Computed values

Q: What does r²SCAN+U give for Sr2LaCoO5 [C2]?
A: The total magnetization is 0.00 μB per formula unit.